With r2SCAN+rVV10, we obtain for PdSnSe3 in C2/m (at 600 K) a κL of 2.3 W/mK, a lattice thermal conductivity κl in the absence of isotopic disorder of 2.4 W/mK, a polycrystalline lattice thermal conductivity (100 nm grain size) of 2.0 W/mK, a phonon thermal diffusivity of 1.5 mm²/s, a CV/V of 1.55 MJ/(m³ K) and a heat-capacity-weighted anharmonic phonon linewidth as a percentage of frequency of 2.8.

With r2SCAN, we obtain for CuGe₂PdSr in I-4m2, #119 (at p = 16 GPa) a unit cell dimension a of 4.129 Å, a length of lattice vector c of 9.829 Å, a calculated density of 7.983 g cm⁻³, a mean nearest-neighbor separation of 2.562 Å, a d_min(Cu–first shell) of 2.415 Å and a distance from Cu to its farthest first-shell neighbor of 2.415 Å.

With r2SCAN+rVV10, we obtain for 121Sb Mössbauer spectroscopy of BaIrRhSb₂ in I-4m2, #119 a δIS (Sb, rel. to InSb) of 1.11 mm/s, an antimony nuclear quadrupole coupling e²Qq of 2.28 mm/s, a Vzz at the Sb nucleus of -5.19 ×10²¹ V/m² and a η of the EFG at Sb of 0.04.

With r2SCAN+U, we obtain for Mn₂NaO₈Rb₃ in P-3m1, #164 a hull distance of 14 meV/atom and a calculated density of 3.64 g cm⁻³.

With r2SCAN, we obtain for As₂Ga₃NaSe₂Zn in P3m1, #156 (temperature: 300) a highest principal lattice thermal conductivity (LTC) at 300 K from an r2SCAN phonon BTE calculation of 5.33 W/mK, an average LTC at 300 K excluding isotope scattering, from r2SCAN Boltzmann transport calculations of 4.09 W/mK, a four-phonon contribution to the total scattering rate of heat-carrying phonons at 300 K (BTE, r2SCAN) of 10.9 %, a phonon mean-free-path at a normalised accumulated thermal conductivity of 0.5 at 300 K (Peierls–Boltzmann equation, r²SCAN) of 20.1 nm, a κL along a at 300 K (BTE, r2SCAN) of 5.33 W/mK and a phonon thermal conductivity along b at 300 K from r²SCAN Boltzmann transport calculations of 5.33 W/mK.

With r2SCAN, we obtain for Ga₂Zn₄Zr₃ in C2/m, #12 a Zr 4d electron count per atom (filled states) of 3.4, a DOS-weighted average of E − EF over occupied Zr 4d states of -1.90 eV, a Zn 3d electron count per atom (filled states) of 9.9, a DOS-weighted average of E − EF over occupied Zn 3d states of -7.43 eV, a Ga 4s electron count per atom (filled states) of 1.3 and a DOS-weighted average of E − EF over occupied Ga 4s states of -7.03 eV.

With r2SCAN+rVV10, we obtain for AuBi₂ in Pa-3, #205 a K0 of 75 GPa.

Calculations on a (110) slab of AlAuZn in F-43m, #216 with r2SCAN yield an E_surf of 1.11 J/m2.